Within r2SCAN+rVV10, SrAgBr$_6$ (space group P$\bar{1}$) is found to have a magnetic moment of 0.00 μB/atom.

Within r2SCAN meta-GGA, Ag$_3$SbTe$_4$ (space group I$\bar{4}$2m) is found to have a magnetic moment of 0.00 μB/atom.

Sr$_4$BiI$_5$ (space group C2/m) was studied in r2SCAN+rVV10, where its magnetic moment equals 0.00 μB/atom.

Within r2SCAN+U, Pb$_2$Pu$_2$O$_7$ (space group Cm) is found to have a magnetic moment of 0.55 μB/atom.

The (0001) surface of Co4Ni3 (space group P63/m) (9.9 Å film) was studied in DFT (PBEsol), where its magnetic moment equals 1.24 μB/atom.

Tm$_4$Ir$_7$Ge$_6$ (space group Im$\bar{3}$m) was studied in r2SCAN meta-GGA (remark: 4f moments left out), where its magnetic moment equals 0.00 μB/atom.

O4 Re1 Ti1 (space group I4₁md) was studied in r2SCAN+U, where its magnetic moment equals 0.00 μB/atom.

Mg$_2$ScNi$_9$ (space group R$\bar{3}$m) ((0001) biaxial strain, ε = +1%) was studied in GAM, where its magnetic moment equals 0.24 μB/atom.

InGaTe (space group P3m1) was studied in HSE06 hybrid DFT, where its magnetic moment equals 0.00 μB/atom.

La$_2$Pu$_2$O$_7$ (space group Fd$\bar{3}$m) was studied in r2SCAN meta-GGA, where its magnetic moment equals 0.73 μB/atom.

Within DFT (PBEsol), InAlBi$_2$ (space group I$\bar{4}$2d) is found to have a magnetic moment of 0.00 μB/atom.

LaF (space group P2$_1$/c) was studied in r2SCAN meta-GGA (remark: the magnetic order is undecided), where its magnetic moment equals 0.01 μB/atom.

Within r2SCAN meta-GGA, CuAl$_4$O$_8$H$_3$ (space group P$\bar{6}$m2) is found to have a magnetic moment of 0.00 μB/atom.

Within r2SCAN+rVV10, Sb$_3$Te$_2$Se$_2$ (space group C2/m) is found to have a magnetic moment of 0.00 μB/atom.

Within HSE06 hybrid DFT, MgVO$_3$ (space group Cmcm) (-2% uniaxial strain parallel to [001]) is found to have a magnetic moment of 0.20 μB/atom.

HfFeSb (space group P63mc) was studied in HSE06 hybrid DFT, where its magnetic moment equals 0.60 μB/atom.